First-principles data

DFT-LDA gives ordered Hg0.25Zn0.75S0.5Se0.5 [Pmm2] a unit cell volume of 173.0 Å³ and a number of atoms in the cell of 8.

bond-order (force field) predicts that hexagonal CdSe has a unit cell volume of 110.5 Å³, a number of formula units Z of 2 and a volume per atom of 27.62 Å³.

GFN1-xTB (tight binding) predicts that β-Sn has a unit cell volume of 89.08 Å³ and a number of atoms in the cell of 4.

r2SCAN meta-GGA predicts that CuGa2Si2 [P-3m1] has a unit cell volume (Z = 16) of 1418 Å³.